crystal; symmetry; system; functional; result
tetragonal AgAl5Se8; P-42m; at 300 K; r2SCAN+rVV10; "ω at 50% κ_ph accumulation 47 cm-1; ω at 90% κ_ph accumulation 114 cm-1"
tetragonal Ag2SeI4; I4/m; -; optB88-vdW; bulk modulus K 16 GPa
P212121 As2O5(100) on I4/mmm La2O2Te(103); -; -; r2SCAN+rVV10; "interface separation energy 1.49 J m-2; shortest interatomic distance across the interface 2.38 Å; interfacial dipole 2.43 eV"
Cu3AgTiTe4; I222; -1.6% biaxial strain in the (001) plane; r²SCAN; theoretical bandgap 0.99 eV
C10H6Cl6CoN2; P-4b2; -; r2SCAN+rVV10; VB1–VB2 splitting in the spin channel of the VBM 0.00 eV
cubic Pd3In7; Im-3m; neutral Pd vacancy defect (VPd), Pd-rich; r²SCAN; "formation energy without structural relaxation 1.94 eV; ΔM_tot 0.0 μB"
SrTiO3(110) [Pm-3m]/AlGaAs2(100) [P-4m2] [zincblende (110)] stack; -; -; r2SCAN+rVV10; "interface separation energy 1.72 J m-2; shortest interatomic distance across the interface 1.81 Å; interfacial dipole -1.64 eV"
tetragonal Pt2Ge; P4/nmm; -; r²SCAN; "platinum 5d density of states at the Fermi energy per eV per platinum atom 0.13; germanium 4s density of states at the Fermi energy per eV per germanium atom 0.047; germanium 4p density of states at the Fermi energy per eV per germanium atom 0.096"